Computed values

| Crystal | Space group | Theory | Result |
|---|---|---|---|
| rammelsbergite (NiAs2) | Pnnm | DFT (PBEsol) | unit cell volume (Z = 2) 95.94 Å³ |
| hexagonal Ir7 Ru1 | No. 187 | OFR2 | unit cell volume (Z = 1) 112.7 Å³ |
| cubic Ca3 Ga1 O1 | No. 221 | optB88-vdW | unit cell volume 108.3 Å³; number of atoms in the cell 5 |
| Li2B4O7 | I41cd | r²SCAN+D3 | unit cell volume 907.9 Å³; number of atoms in the cell 104; volume per atom 8.730 Å³ |
| rhombohedral Ag1 Co3 Ni2 Sb6 | No. 148 | DFT (PBEsol) | unit cell volume (hexagonal axes, 36 atoms) 627.8 Å³ |
| rhombohedral C2 Ti2 W1 | No. 160 | HSE06 hybrid DFT | unit cell volume (hexagonal axes) 171.4 Å³; number of formula units Z 3 |
| WCd6 | Fm-3m | optB88-vdW | unit cell volume 607.1 Å³; number of formula units Z 4 |
| ScVPd6 | P4/mmm | r2SCAN meta-GGA | unit cell volume 120.7 Å³; number of formula units Z 1; volume per atom 15.09 Å³ |
| Fe2Co7Pt3 | Cm | DFT (PBEsol) | unit cell volume (24 atoms) 286.2 Å³ |
| tetragonal H1 I1 Na2 | No. 129 | r²SCAN+rVV10 | unit cell volume (8 atoms) 183.8 Å³ |
| tetragonal As1 Pd6 Sn1 | No. 123 | r2SCAN meta-GGA | unit cell volume 124.7 Å³; number of atoms in the cell 8 |
| monoclinic Ge2 Hf1 S8 Zr1 | No. 3 | MACE-MPA-0 (machine-learned potential) | unit cell volume (12 atoms) 337.8 Å³ |
| W2P3 | C2/m | r2SCAN meta-GGA | unit cell volume (20 atoms) 311.2 Å³ |
| Ti2NbN3 | Pmmm | rev-vdW-DF2 | unit cell volume (Z = 2) 119.1 Å³ |
| hexagonal Ni3 Sn1 | No. 194 | MACE-MPA-0 (machine-learned potential) | unit cell volume 103.3 Å³; number of atoms in the cell 8 |
| hexagonal Al2 Ni1 | No. 189 | HSE03 | unit cell volume (9 atoms) 119.3 Å³; volume per atom 13.26 Å³ |
| tetragonal In1 Zr1 | No. 123 | r2SCAN meta-GGA | unit cell volume 43.90 Å³; number of atoms in the cell 2; volume per atom 21.95 Å³ |
| monoclinic N1 O3 Sc3 | No. 11 | r²SCAN+D3(BJ)-ATM | unit cell volume 159.6 Å³; number of formula units Z 2 |
| Sb4Se3Te3 | C2/m | PBE+D3(BJ) | unit cell volume 585.9 Å³; number of formula units Z 2 |
| YCuGe | P63mc | DFT (PBEsol) | unit cell volume (6 atoms) 109.9 Å³ |
| hexagonal Ca1 Cu1 Mg1 | No. 189 | r2SCAN meta-GGA | unit cell volume (Z = 3) 203.9 Å³ |
| tetragonal Al1 Mg3 Pd4 | No. 139 | r2SCAN meta-GGA | unit cell volume 244.2 Å³; number of formula units Z 2 |
| tetragonal Ti4 Zn1 | No. 139 | DFT (PBEsol) | unit cell volume 160.0 Å³; number of formula units Z 2 |
| ScMgAsTe | Pnma | r²SCAN+rVV10 | unit cell volume 370.4 Å³; number of formula units Z 4 |
| monoclinic Hf2 O6 Pb1 Sr1 | No. 8 | SevenNet-l3i5 (machine-learned potential) | unit cell volume (Z = 2) 310.8 Å³ |
| MgZn3Se4 | R-3m | SevenNet-l3i5 (machine-learned potential) | unit cell volume (hexagonal axes) 475.3 Å³; number of formula units Z 3 |
| triclinic MnPO3F·2H2O | No. 2 | r²SCAN+U+rVV10 | unit cell volume 222.0 Å³; number of atoms in the cell 24 |
| RhCuTe4 | P2/m | HSEsol | unit cell volume (Z = 1) 145.7 Å³ |
| orthorhombic F2 Hf2 O4 Sr1 | No. 60 | r²SCAN+rVV10 | unit cell volume 495.0 Å³; number of formula units Z 4 |
| trigonal Mg2 P2 Sr1 | No. 164 | r2SCAN meta-GGA | unit cell volume (Z = 1) 116.2 Å³ |
| rhombohedral Al1 Ga1 In2 N4 | No. 160 | PBE0+SOC | unit cell volume (hexagonal axes) 314.4 Å³; number of atoms in the cell 24 |
| rhombohedral Co1 Cu4 Ni1 | No. 166 | MACE-MPA-0 (machine-learned potential) | unit cell volume (hexagonal axes) 257.6 Å³; number of formula units Z 3; volume per atom 14.31 Å³ |